First-principles data

NaInSe2 [R-3m]; DFT-PBEsol; unit cell volume (hexagonal axes) 285.9 Å³; number of atoms in the cell 12
intermetallic Ba2PtCuAl4 [Amm2]; DFT (LDA); unit cell volume (Z = 2) 363.5 Å³
intermetallic Mg3RuRh2Sn3 [P-62m]; DFT-r2SCAN; conventional cell volume 161.1 Å³; number of atoms in the cell 9
Lu3Ni2Ge3 (lutetium nickel germanide) [Cmcm]; DFT-r2SCAN; unit cell volume 568.6 Å³; number of atoms in the cell 32; volume per atom 17.77 Å³